## As$_{3}$Mn$_{4}$Rh$_{2}$ in Amm2
r²SCAN results
normalized volume derivative of the magnetic moment, (V/M)(dM/dV): 0.67
bulk modulus B: 110 GPa

## In$_{2}$MgNi$_{2}$ in P2$_{1}$/m
r²SCAN results
CIELAB lightness L*: 73
colour parameter a*: -3
CIE 1976 b* coordinate: -2
metric chroma C*$_{ab}$: 4